V5Ru6Rh [Immm] was studied in DFT-r2SCAN, where its absorptive part of the interband relative permittivity at 3 eV equals 36 and its absorptive part of the interband relative permittivity at 5 eV equals 10. Within DFT-r2SCAN, Ga2Cu2MgSc [P-3m1, No. 164] is found to have an absorptive part of the interband relative permittivity at 3 eV of 14 and an absorptive part of the interband relative permittivity at 5 eV of 8.2. Within DFT-r2SCAN, Rh2Ge [Fm-3m, No. 225] is found to have an absorptive part of the interband relative permittivity at 3 eV of 6.6 and an absorptive part of the interband relative permittivity at 5 eV of 8.8. Within DFT-r2SCAN, Zr4Zn3 [I4/mmm] is found to have an absorptive part of the interband relative permittivity at 0.5 eV of 58, an absorptive part of the interband relative permittivity at 0.75 eV of 46, an absorptive part of the interband relative permittivity at 1 eV of 39, an absorptive part of the interband relative permittivity at 1.25 eV of 34, an absorptive part of the interband relative permittivity at 1.5 eV of 28 and an absorptive part of the interband relative permittivity at 2 eV of 24. Within r²SCAN+rVV10, Mo3Rb2As3 [P-6m2, No. 187] is found to have an absorptive part of the interband relative permittivity at 0.5 eV of 7.0, an absorptive part of the interband relative permittivity at 0.75 eV of 2.0, an absorptive part of the interband relative permittivity at 1 eV of 2.8, an absorptive part of the interband relative permittivity at 1.25 eV of 6.1, an absorptive part of the interband relative permittivity at 1.5 eV of 7.0 and an absorptive part of the interband relative permittivity at 2 eV of 11. Au2NdGe2 [I4/mmm, No. 139] was studied in DFT-r2SCAN, where its absorptive part of the interband relative permittivity at 3 eV equals 15 and its absorptive part of the interband relative permittivity at 5 eV equals 8.0. AuRhNi2Sc4 [R-3m, No. 166] was studied in DFT-r2SCAN, where its absorptive part of the interband relative permittivity at 3 eV equals 8.5 and its absorptive part of the interband relative permittivity at 5 eV equals 11. Within DFT-r2SCAN, Zr2MgY [P4mm, No. 99] is found to have an absorptive part of the interband relative permittivity at 0.5 eV of 74, an absorptive part of the interband relative permittivity at 0.75 eV of 44, an absorptive part of the interband relative permittivity at 1 eV of 41, an absorptive part of the interband relative permittivity at 1.25 eV of 33, an absorptive part of the interband relative permittivity at 1.5 eV of 30 and an absorptive part of the interband relative permittivity at 2 eV of 20. LaMg9Pd2 [I41/amd] was studied in DFT-r2SCAN, where its absorptive part of the interband relative permittivity at 3 eV equals 9.6 and its absorptive part of the interband relative permittivity at 5 eV equals 2.8. Within DFT-r2SCAN, TlZnDy [P63/mmc, No. 194] is found to have an absorptive part of the interband relative permittivity at 3 eV of 14 and an absorptive part of the interband relative permittivity at 5 eV of 8.2. Pd8Nb2Ti [C2/m, No. 12] was studied in DFT-r2SCAN, where its absorptive part of the interband relative permittivity at 3 eV equals 25 and its absorptive part of the interband relative permittivity at 5 eV equals 8.0. Within r²SCAN+rVV10, Pb2AgCsCl7 [I-4m2, No. 119] is found to have an absorptive part of the interband relative permittivity at 0.5 eV of 2.3, an absorptive part of the interband relative permittivity at 0.75 eV of 1.3, an absorptive part of the interband relative permittivity at 1 eV of 0.25, an absorptive part of the interband relative permittivity at 1.25 eV of 0.24, an absorptive part of the interband relative permittivity at 1.5 eV of 0.51 and an absorptive part of the interband relative permittivity at 2 eV of 0.88.